Task: estimate the r2SCAN result for ScGaSn2 (space group P4/mmm).
Answer: hyperbolic spectral bandwidth Δ(ħω) 0.00 eV and mean imaginary part of the interband dielectric function from 800 to 2500 nm 65

Q: What does r2SCAN give for AuBi (space group Cmcm)?
A: The hyperbolic spectral bandwidth Δ(ħω) is 0.00 eV and the mean imaginary part of the interband dielectric function from 800 to 2500 nm is 35.

Q: What does r2SCAN give for CaCu2Al2 (space group I4/mmm)?
A: The hyperbolic spectral bandwidth Δ(ħω) is 0.00 eV and the mean imaginary part of the interband dielectric function from 800 to 2500 nm is 30.

Task: estimate the r²SCAN+rVV10 result for Ti2SbS6 (space group C2/m).
Answer: hyperbolic spectral bandwidth Δ(ħω) 0.10 eV and mean imaginary part of the interband dielectric function from 800 to 2500 nm 9.0

Q: What does r2SCAN give for Y3Ru2Ga (space group P4/mmm)?
A: The hyperbolic spectral bandwidth Δ(ħω) is 0.00 eV and the mean imaginary part of the interband dielectric function from 800 to 2500 nm is 17.

Q: What does r2SCAN give for SrIrIn5 (space group P4/mmm)?
A: The hyperbolic spectral bandwidth Δ(ħω) is 0.00 eV and the mean imaginary part of the interband dielectric function from 800 to 2500 nm is 34.

Task: estimate the r2SCAN result for La2IrPdZn (space group P4/nmm).
Answer: hyperbolic spectral bandwidth Δ(ħω) 0.00 eV and mean imaginary part of the interband dielectric function from 800 to 2500 nm 31

Task: estimate the r2SCAN result for BaAgAu2Ga (space group I-4m2).
Answer: hyperbolic spectral bandwidth Δ(ħω) 0.00 eV and mean imaginary part of the interband dielectric function from 800 to 2500 nm 33